formula, theory, smallest cross-interface atomic separation [angstrom]
Pnma Pt2Ge3(100) on P63mc AlN(10-10), r2SCAN+rVV10, 2.09